DFT results

CoMnAs2O6 in C2/c
functional: r2SCAN+U
remark: the magnetic order is undecided
magnetic moment: 0.60 Bohr magnetons per atom

CaNiGe in P4/nmm
functional: HSE06
minimum optical phonon frequency ω_min at the Γ point (imaginary modes negative): 51.34 cm^-1

a-InGaZnO4, Pd at the In position
functional: HSE06
remark: this method missed its lab check; a learned potential made the glass; often inside a band
spread (1σ) across sites of the vertical defect level above Ev for charge 0 to +1: 0.12 eV
spread (1σ) across sites of the vertical defect level above Ev for charge 0 to -1: 0.29 eV

Li3Ni4Si2 in P-3m1
functional: r²SCAN
shear modulus: 61 GPa
Young's modulus E: 155 GPa

Ag2CdSnSe4 in I-4, (100) surface
functional: the study of adsorption in HSE06 (starting from r2SCAN+rVV10's structures)
Ead of O using HSE06: 1.58 eV
Ead of S using HSE06: -0.22 eV
HSE06 adsorption energy difference ΔE_O* − ΔE_S*: 1.79 eV

RbKOsO2F4 in Cm, at 4 GPa
functional: PBEsol
calculated energy band gap: 1.14 eV

ScWO4 in Cmmm, (131) surface, top layer O, then O and ScW, from the bulk band edges
functional: HSE06
surface electron affinity χ: 3.38 eV

Ta4Mn5Al in P4/mmm
functional: r²SCAN
D(EF): 0.28 per eV per atom

Sr2SnSe3 in Immm
functional: r2SCAN+SOC
intrinsic Seebeck coefficient at 900 K with DOS scattering: -614 μV K⁻¹

CoGaSn in F-43m
functional: r²SCAN
shear modulus: 46.8 GPa
Young's modulus E: 124 GPa
Poisson's ratio (μ): 0.33
D_calc: 8.09 g/cm3
incompressibility K: 121 GPa
universal anisotropy index A^U: 0.00

LaPt5Sb in P-1, neutral vacancy on the La sublattice (20-fold site), 42-atom supercell, elemental reference states
functional: r²SCAN
ΔEf: 6.20 eV

Co5Ga4Te2 in R-3m
functional: r²SCAN
E_f: -0.12 eV/atom

4H-SnSe2, (0001) surface, top layer Se, then Sn
functional: r2SCAN+rVV10
mean E_surf: 0.15 J/m^2
cleavage energy: 18.3 meV/Å^2
mean direction-averaged surface stress (tensile positive): 0.1 N/m

Pd12GaSb3 in P4/mmm
functional: r²SCAN
ħω_p: 3.17 eV
Fermi velocity vF (rms): 3.55 ×10⁵ m/s
figure of merit ρ0λ: 19.1 ×10⁻¹⁶ Ω m²
minimum unscreened plasma frequency: 2.54 eV
maximum plasma frequency: 3.45 eV
ρλ product along the best axis: 16.1 ×10⁻¹⁶ Ω m²

RhPd3Si4 in Pm
functional: r²SCAN
mean atomic volume: 14.5 Å^3/atom

LuSi in Cmcm
functional: r²SCAN
volume-normalized absorption cross section of a small nanosphere in water (400–700 nm): 12 μm²/μm³
volume-normalized absorption cross section of a small nanosphere in water (700–1350 nm): 7.5 μm²/μm³

SmIrIn in P-62m
functional: r²SCAN
principal EFG component Vzz at the In site: 3.94 ×10²¹ V/m²
asymmetry parameter η of the In EFG tensor: 0.46
magnitude of e²qQ/h at the In site: 73.6 MHz
highest-frequency In NQR line: 12.1 MHz

Gd3ONSe2 in C2/m, 300 K
functional: r²SCAN
frequency at 50% cumulative lattice thermal conductivity for 100 nm grains: 66 cm^-1
frequency at 90% cumulative lattice thermal conductivity for 100 nm grains: 158 cm^-1

Rb2TmBiS4 in P2/m
functional: r2SCAN+rVV10
remark: 4f levels left out
E above hull: 0.0 meV per atom
D_calc: 5.17 g/cm3
energy of formation including the spin-orbit interaction: -1.518 eV/atom

C10H8CuN10 in P2_1/c
functional: r2SCAN+rVV10 shifted to the HSE06 gap
nb(589 nm): 1.54
refractive index at 589 nm at 47° to the c axis: 1.69
real part of the refractive index at 589 nm with the electric field 26° off the a axis: 1.99

C12H34N2Nd2O26P4 in P-1
functional: r2SCAN+rVV10
distance between the nearest hydrogen and oxygen atoms: 0.97 Å
distance between the nearest nitrogen and hydrogen atoms: 1.05 Å
distance between the nearest hydrogen and carbon atoms: 1.09 Å
distance between the nearest carbon and oxygen atoms: 1.24 Å
distance between the nearest phosphorus and oxygen atoms: 1.50 Å
distance between the nearest neodymium and oxygen atoms: 2.37 Å

TiTaPt2 in P4/mmm
functional: r²SCAN
average QTAIM atomic volume of Ti: 9.9 Å^3
average QTAIM atomic volume of Ta: 13.4 Å^3
average QTAIM atomic volume of Pt: 19.9 Å^3

YPd3O6 in Cmmm
functional: r²SCAN
largest on-site spin moment (sphere-integrated): 0.20 μB
altermagnetic stabilisation energy, min E_other − min EAM: -3.1 meV per magnetic atom

SrPt2Sb2 in P4/nmm
functional: r²SCAN
remark: has imaginary modes; without LO-TO splitting
maximum zone-center phonon frequency (no LO-TO splitting): 178 cm^-1